When SrMg2P2 (P-3m1) is calculated with DFT (r2SCAN), the theoretical density is 2.83 g cm⁻³, the energy relative to competing phases is -126 meV atom⁻¹ and the cohesive energy E_c is 3.55 eV per atom.